DFT results

## CdZn4Se4Te in R3m
DFT (PBEsol) results
cell volume V (hexagonal axes): 734.1 Å³
number of formula units Z: 3

## PtRbF₆ in R3̄m
SevenNet-l3i5 (machine-learned potential) results
remark: doubtful: the cell's symmetry or starting geometry may have kept it from a lower structure
cell volume V (hexagonal axes): 409.0 Å³
number of atoms in the cell: 24
volume per atom: 17.04 Å³

## Co₄PtRuSi₆ in I4̄2m
DFT (LDA) results
cell volume V: 310.0 Å³
number of formula units Z: 2

## ordered Mg₀.₅Cd₀.₂₅Zn₀.₂₅S in P4̄m2
TM results
cell volume V: 178.1 Å³
number of atoms in the cell: 8
volume per atom: 22.26 Å³